Simulation summary

Crystal	Space group	System	Theory	Remark	Result	experiment
SnS2 on phosphorene	-	-	HSE06 with r²SCAN's spin-orbit shift	unreliable, as it has next to no gap	calculated lower sheet's gap 1.55 eV; calculated upper sheet's gap 2.46 eV	-
Zr on diamond(001)	-	-	r²SCAN with HSE06 band edges	this method failed its lab check	electron barrier 3.96 eV; hole barrier 1.34 eV	Zr on C (diamond): Schottky barrier for holes = 0.9 eV (single crystal, (100) face, oxygen-terminated surface, UPS)
orthorhombic Cs₃CuGe₄	Pmmn	-	MACE-MPA-0 (machine-learned potential)	-	volume 36 Å³ per atom	-
orthorhombic NbW₂	Fmmm	-	r²SCAN	-	states at the Fermi level per eV per atom of its element (Nb 4d) 0.39; states at the Fermi level per eV per atom of its element (W 5d) 0.32	-
triclinic Lu₃CuO₆	P-1	-	r²SCAN	-	electron mass (at 12° from b) 0.98 m_e; electron mass (at 14° from c) 2.3 m_e; electron mass (at 10° from the normal to the bc plane) 7.5 m_e	-
hexagonal KMo₃Se₃	P6₃/m	-	HSE06 with spin–orbit coupling	-	undoped Seebeck coefficient (a, 300 K) 14 μV/K; undoped Seebeck coefficient (a, 600 K) 9 μV/K; undoped Seebeck coefficient (a, 900 K) -40 μV/K; undoped Seebeck coefficient (c, 300 K) -2 μV/K; undoped Seebeck coefficient (c, 600 K) -3 μV/K; undoped Seebeck coefficient (c, 900 K) -4 μV/K	-
trigonal SrLaPt₂Ga₂	P-3m1	-	r²SCAN	-	electrons per atom (filled shells, Ga 4s) 1.4; band centre from the Fermi level (filled shells, Ga 4s) -6.53 eV; electrons per atom (filled shells, Ga 4p) 2.2; band centre from the Fermi level (filled shells, Ga 4p) -2.58 eV	-
BaPdCl5	Immm	-	HSE	-	sizes of the largest moments within atomic spheres (Pd) 0.30 μB	-
monoclinic CsK₂VF₆	P2₁/c	-	HSE	-	calculated band gap 3.7 eV	-
orthorhombic BaZn₂O₃	Immm	-	rigid-ion Morse (force field)	doubtful: it relaxed to a cell whose proportions differ from the given one's by over 8%	lowest optical phonon at the zone centre (negative if imaginary) 101.4 cm⁻¹	-
monoclinic CdSiAsP	Cc	-	r²SCAN	-	elastic constant (C11) 133 GPa; elastic constant (C12) 37.0 GPa; elastic constant (C13) 60.8 GPa; elastic constant (C22) 133 GPa; elastic constant (C23) 60.9 GPa; elastic constant (C33) 98.2 GPa	-
AgCuIn2Te2Se2	C2	-	r²SCAN+rVV10	-	field gradient Vzz (Te) -25.9 ×10²¹ V/m²; field gradient's asymmetry (Te) 0.73; field gradient Vzz (Se) -15.9 ×10²¹ V/m²; field gradient's asymmetry (Se) 0.54	-
orthorhombic SrZrF₆	Cmme	-	MS1	-	calculated smallest direct gap 7.013 eV	-
monoclinic CuCd₂GaSe₂S₂	Cm	-	r²SCAN+rVV10	without scattering by electrons	lattice thermal conductivity along a at 300 K by the Boltzmann equation in r2SCAN 1.25 W/(m K); lattice thermal conductivity along b at 300 K by the Boltzmann equation in r2SCAN 1.64 W/(m K); lattice thermal conductivity along c at 300 K by the Boltzmann equation in r2SCAN 1.08 W/(m K); mean lattice thermal conductivity with one isotope of each element at 300 K by the Boltzmann equation in r2SCAN 1.35 W/(m K); lattice thermal conductivity in its best direction at 300 K by the Boltzmann equation in r2SCAN 1.64 W/(m K)	-
monoclinic CuAlTeSe	Cc	N at the Se position	HSE	-	transition level above valence band (0/-1) 0.07 eV; transition level below conduction band (0/-1) 2.09 eV	-
CaMg5	F-43m	-	r²SCAN	-	states at the Fermi level 0.41 per eV per atom	-